Crystal  Symmetry  Functional  Lowest optical phonon frequency [1/cm]
Sr4CrV3O12  Cmmm  r2SCAN+U  68